Crystal	Space group	Theory	Result
TiPt2Au	P4/mmm	r2SCAN meta-GGA	hull distance 65 meV atom⁻¹; atomisation energy per atom 5.56 eV atom⁻¹; electronic density of states at the Fermi level N(EF) 0.39 per eV per atom; unrenormalized Sommerfeld coefficient γ0 3.64 mJ/(mol K²); theoretical density 16.53 g cm⁻³; formation energy per atom including spin-orbit coupling -0.672 eV atom⁻¹
ScMgTi2N	P4/mmm	r2SCAN meta-GGA	hull distance 96 meV atom⁻¹; atomisation energy per atom 4.77 eV atom⁻¹; electronic density of states at the Fermi level N(EF) 0.43 per eV per atom; unrenormalized Sommerfeld coefficient γ0 5.00 mJ/(mol K²); theoretical density 3.77 g cm⁻³